First-principles data

Q: What does r2SCAN + spin-orbit coupling give for orthorhombic YIrGe2 (Immm) (remark: The undoped crystal's own electrons and holes change the coefficient by 10 μV/K or more up to 10²¹ per cm³ at 300 K, up to 10²¹ at 600 K and up to 10²¹ at 900 K, and the second set's often at heavier doping and lower temperature too. Those values, of which some even have their sign reversed, hang on the overlap, and on giving electrons and holes the same relaxation time. HSE06 gives these bands no gap)?
A: The undoped conductivity over relaxation time (300 K) is 180 ×10¹⁸ per Ω m s, the undoped conductivity over relaxation time (600 K) is 180 ×10¹⁸ per Ω m s and the undoped conductivity over relaxation time (900 K) is 180 ×10¹⁸ per Ω m s.

Q: What does r2SCAN+U shifted to the HSE06 gap give for tetragonal Li2CeNpF8 (I-4)?
A: The refractive index at 589 nm (across c) is 1.53 and the refractive index at 589 nm (along c) is 1.56.

Q: What does HSE06 give for H as an interstitial at the interface of Au(001) on β-Ga2O3(100) (2.83×10¹⁴ per cm²) (remark: a lone dopant may differ; an idealized interface; the same calculation in r2SCAN failed its lab check on Si and Ge)?
A: The electron barrier is 0.69 eV and the hole barrier is 3.49 eV.

Task: estimate the r2SCAN result for Ca2GaGe3 (Cm).
Answer: field gradient Vzz (Ga) -4.13 ×10²¹ V/m², field gradient's asymmetry (Ga) 0.78, quadrupole coupling size (Ga) 17.1 MHz and highest NQR line (Ga) 9.37 MHz

Task: estimate the r2SCAN+rVV10 result for Cu (001)/TiN (110).
Answer: work of separation 2.93 J/m², work of adhesion (at most twice the metal's surface energy) 2.93 J/m², contact angle 63.1 degrees and spacing 2.07 Å

Task: estimate the r2SCAN with HSE06 band edges result for a H interstitial in ekanite (Ca2ThSi8O20) (Δμ at the growth limit of lowest defect ΔH_f).
Answer: formation energy with Fermi level in mid gap 1.21 eV

Task: estimate the HSE06 result for the B–Sn complex (B_Si–Sn_Ge) in zinc-blende Si0.5Ge0.5 (F-43m) (chemically ordered alloy) (remark: B_Si–Sn_Ge(-1) can rearrange into a lower defect; B_Si(-1) can rearrange into a lower defect; Sn_Ge(0) can rearrange into a lower defect).
Answer: binding energy (positive if they attract) (B_Si(-1) + Sn_Ge(0) → B_Si–Sn_Ge(-1)) 0.16 eV

Q: What does r2SCAN+rVV10 give for BiSb3Te6 (R-3m)?
A: The mean Bader basin volume (Bi) is 26.9 Å³, the mean Bader basin volume (Sb) is 25.9 Å³ and the mean Bader basin volume (Te) is 38.3 Å³.

Task: estimate the r2SCAN result for monoclinic Cs2Np2O7 (C2/m).
Answer: electron mass (along a) 1.9 m_e and electron mass (along b) 3.8 m_e

Task: estimate the HSE06 result for monoclinic Sr2LaNbO6 (C2/m) (at the lattice parameters of Ba2LaNbO6).
Answer: calculated band gap 4.59 eV

Task: estimate the r2SCAN+rVV10 result for Pt (111) [Fm-3m] on CaSnO3 (0001) [R-3].
Answer: shortest distance across 2.76 Å and interface dipole 2.58 eV

Q: What does r2SCAN+rVV10 give for TaVSe4 (C2/m)?
A: The elastic constant (C46) is -16.7 GPa.

Task: estimate the PBEsol result for cubic BeHg3S4 (P-43m).
Answer: mean electron mass 0.08 electron masses

Q: What does r2SCAN give for tetragonal CaScZn2 (P4/mmm)?
A: The states at the Fermi level is 0.59 per eV per atom.

Q: What does r2SCAN give for RbPt(SO4)2 (P-1) (at 600 K)?
A: The lattice thermal conductivity within one 100 nm grain (a) is 1.5 W/(m K), the lattice thermal conductivity within one 100 nm grain (b) is 0.54 W/(m K) and the lattice thermal conductivity within one 100 nm grain (c) is 0.76 W/(m K).

Task: estimate the PBEsol result for orthorhombic TiCoPtAl (Pmma) (-0.75% [010] uniaxial strain).
Answer: density of states within about 0.2 eV of the Fermi level 0.626 states/eV per atom, energy relative to the unstrained cell 0.208 meV/atom and uniaxial stress, positive in tension -0.878 GPa